[r2SCAN+rVV10] amorphous hafnium lanthanum oxide (Hf0.57La0.43O1.785) (remark: a learned potential made the glass): density = 7.984 g/cm³, Young's modulus = 106.287 GPa, mean coordination of the cations = 6.635, mean bond length = 2.293 Å, formation energy = -3.762 eV/atom